Computed values

Within PBEsol+DMFT, orthorhombic SiCoGe [Pnma] (ε = +2% along [010], all other strain components zero) is found to have an electronic specific heat coefficient of 5.823 mJ/(mol K²).

orthorhombic Nd3TaO7 [C222_1] was studied in DFT (r2SCAN), where its isochoric molar heat capacity at 50 K equals 44 J/(mol K), its isochoric molar heat capacity at 100 K equals 103 J/(mol K), its isochoric molar heat capacity at 200 K equals 183 J/(mol K), its isochoric molar heat capacity at 298 K equals 221 J/(mol K), its isochoric molar heat capacity at 600 K equals 258 J/(mol K) and its isochoric molar heat capacity at 1000 K equals 268 J/(mol K).